DFT results

NbCl4 (niobium(IV) chloride) (C2/m, #12), temp. 600 K | r2SCAN+rVV10 | ω at 50% κ_ph accumulation 52 cm^-1 | ω at 90% κ_ph accumulation 187 cm^-1